Computed values

BiTi2TaO8 [C2/m]
functional: r²SCAN
energy above hull (E_hull): 114 meV/atom
atomization energy per atom: 6.29 eV per atom
ρ_calc: 6.64 g/cm³
spin-orbit-corrected formation energy per atom: -2.717 eV per atom

Mg6CoVO8 [P4/mmm]
functional: r2SCAN+U
basal-plane hole effective mass: 2.7 m₀

Sr16Ru15O48 [P-1]
functional: r²SCAN
average QTAIM atomic volume of Sr: 15.3 Å^3
average QTAIM atomic volume of Ru: 10.3 Å^3
average QTAIM atomic volume of O: 11.9 Å^3

Sr5BaSO3Te2 [Cm, #8]
functional: PBEsol
lowest zone-center optical phonon frequency (negative if imaginary): 38.40 cm⁻¹

CrGaTeO6 [P4_2nm, #102]
functional: r2SCAN+U
electron band mass: 0.43 m₀

CoVHfSi2 [I-4m2, #119], in the HfZrCoSi2 lattice
functional: LDA
DOS within ~0.2 eV of E_F: 1.159 states/eV per atom
DOS spin polarization near E_F: 56.02 %
highest spin moment of any atom: 1.806 μB
E_MCA (positive: easy axis, negative: easy plane): 0.099 meV/atom
magnetocrystalline anisotropy energy density (positive for an easy axis): 1.009 MJ/m³
orbital moment of the most magnetic element: -0.070 μB

Ta3GeN [Cmcm]
functional: r²SCAN
density of states at the Fermi level with spin-orbit coupling: 0.36 per eV per atom

α-AlLuB4
functional: r²SCAN
B 2p PDOS per atom integrated over occupied states: 2.6
occupied B 2p band center relative to the Fermi level: -5.14 eV

pilsenite (Bi4Te3) [R-3m, #166], substitutional bromine impurity at the tellurium site (6-fold site), substituted fraction x = 1/12
functional: HSE06
computed electronic gap between occupied and empty levels: 0.000 eV

VTiCrSe4 [Cm, #8]
functional: r²SCAN
vibrational free energy F_vib at T = 50 K: 33 meV/atom
vibrational free energy F_vib at T = 100 K: 30 meV/atom
vibrational free energy F_vib at T = 200 K: 13 meV/atom
vibrational free energy F_vib at T = 298 K: -15 meV/atom
vibrational free energy F_vib at T = 600 K: -143 meV/atom
vibrational free energy F_vib at T = 1000 K: -371 meV/atom

RbNaZn2Bi2 [P-3m1]
functional: PBEsol
lowest zone-center optical phonon frequency (negative if imaginary): 42.29 cm⁻¹

In4AlN5 [Cm], -0.5% biaxial strain in the (001) plane
functional: r²SCAN
computed minimum direct energy gap: 0.466 eV

gordonite (MgAl2(PO4)2(OH)2·8H2O)
functional: r²SCAN
electron band mass: 0.51 m₀

Rh2Hf [Pnma, #62]
functional: r²SCAN
interband part of Im ε(ω) at a photon energy of 3 eV: 18
interband part of Im ε(ω) at a photon energy of 5 eV: 15

CoOs(NH3)6(SCN)6 [P-1, #2]
functional: r2SCAN+rVV10 shifted to the HSE06 gap
long-wavelength index of refraction: 1.98
electronic dielectric constant: 3.94
refractive index at 589 nm: 2.08
birefringence in the long-wavelength limit: 0.264
birefringence (λ = 589 nm): 0.323
threshold energy for direct absorption of 1 per micrometer: 1.62 eV

SnLa [Cmcm, #63]
functional: HSE06
lowest zone-center optical phonon frequency (negative if imaginary): 74.74 cm⁻¹